Simulation summary

silicon mononitride in P6$_3$/mmc by r²SCAN → unit cell volume (8 atoms) 96.16 Å³
lead titanium oxide in P2$_1$/m by r²SCAN → cell volume 152.7 Å³, number of formula units Z 2, volume per atom 15.27 Å³
MgCu2-type BaPd$_2$ by RPBE → conventional cell volume (24 atoms) 549.3 Å³, volume per atom 22.89 Å³
NZr$_2$ in P4$_2$/mnm by GGA-PBEsol → unit cell volume (6 atoms) 94.48 Å³, volume per atom 15.75 Å³